Computed values

Heusler TiRu2Si by r2SCAN + spin-orbit coupling (remark: The undoped crystal's own electrons and holes change the coefficient by 10 μV/K or more up to 10¹⁹ per cm³ at 300 K, up to 10¹⁹ at 600 K and up to 10²⁰ at 900 K, and the second set's often at heavier doping and lower temperature too. Those values hang on the gap, and on giving electrons and holes the same relaxation time. HSE06 gives these bands a gap of 0.71 eV) => thermoelectric power of the undoped crystal at 300 K with density-of-states scattering 150 uV/K, thermoelectric power of the undoped crystal at 600 K with density-of-states scattering 106 uV/K, thermoelectric power of the undoped crystal at 900 K with density-of-states scattering 94 uV/K
Pt3Ta2S8 (Pbam) by r2SCAN + spin-orbit coupling (remark: The undoped crystal's own electrons and holes change the coefficient by 10 μV/K or more up to 10¹⁸ per cm³ at 600 K and up to 10¹⁹ at 900 K, and the second set's often at heavier doping and lower temperature too. Those values, of which some even have their sign reversed, hang on the gap, and on giving electrons and holes the same relaxation time. r2SCAN usually makes a gap too narrow) => thermoelectric power of the undoped crystal at 600 K with density-of-states scattering -409 uV/K, thermoelectric power of the undoped crystal at 900 K with density-of-states scattering -359 uV/K
SnBa2SbAs (P2_1/m) by r2SCAN + spin-orbit coupling (remark: The undoped crystal's own electrons and holes change the coefficient by 10 μV/K or more up to 10¹⁹ per cm³ at 300 K, up to 10²⁰ at 600 K and up to 10²⁰ at 900 K, and the second set's often at heavier doping and lower temperature too. Those values, of which some even have their sign reversed, hang on the gap, and on giving electrons and holes the same relaxation time. r2SCAN usually makes a gap too narrow. HSE06 gives these bands a gap of 0.28 eV) => thermoelectric power of the undoped crystal at 300 K with density-of-states scattering -209 uV/K, thermoelectric power of the undoped crystal at 600 K with density-of-states scattering -152 uV/K, thermoelectric power of the undoped crystal at 900 K with density-of-states scattering -126 uV/K
Zn2CaP2 (P-3m1) by r2SCAN + spin-orbit coupling (remark: The undoped crystal's own electrons and holes change the coefficient by 10 μV/K or more up to 10¹⁸ per cm³ at 900 K, and the second set's often at heavier doping and lower temperature too. Those values hang on the gap, and on giving electrons and holes the same relaxation time. r2SCAN usually makes a gap too narrow. HSE06 gives these bands a gap of 1.51 eV) => thermoelectric power of the undoped crystal at 600 K with density-of-states scattering 266 uV/K, thermoelectric power of the undoped crystal at 900 K with density-of-states scattering 142 uV/K
AlBaSiH (P3m1) by HSE06 + spin-orbit coupling => thermoelectric power of the undoped crystal at 600 K with density-of-states scattering -272 uV/K, thermoelectric power of the undoped crystal at 900 K with density-of-states scattering -337 uV/K
SrTeSe2 (Pm) by HSE06 + spin-orbit coupling => thermoelectric power of the undoped crystal at 600 K with density-of-states scattering -516 uV/K, thermoelectric power of the undoped crystal at 900 K with density-of-states scattering -362 uV/K